Calculated properties

Formula & Method & Remark & Refractive index at 1550 nm \\
\hline
amorphous As15Ge8S68Te9 & r2SCAN with HSE06's shift & a learned potential made the glass & 2.426 \\
amorphous As36Se64 & r2SCAN with HSE06's shift & a learned potential made the glass & 2.802 \\
amorphous Sb47Ga13Te40 & r2SCAN with HSE06's shift & a learned potential made the glass & 5.073 \\